Crystal & Symmetry & Method & Remark & Result \\
\hline
GaAlN$_{2}$ & P3m1 & DFT-PBEsol & - & unit cell volume (8 atoms) 87.37 Å³ \\
Zr$_{2}$CP & P-3m1 & DFT (LDA) & - & unit cell volume (4 atoms) 59.83 Å³ \\
CaIn$_{2}$ & P6$_{3}$/mmc & DFT-r2SCAN & - & unit cell volume (6 atoms) 162.7 Å³ \\
Cs$_{3}$Li$_{2}$I$_{5}$ & Imm2 & PBEsol+D3(BJ) & doubtful: it relaxed to a cell whose proportions differ from the given one's by over 8% & unit cell volume 747.2 Å³; number of atoms in the cell 20 \\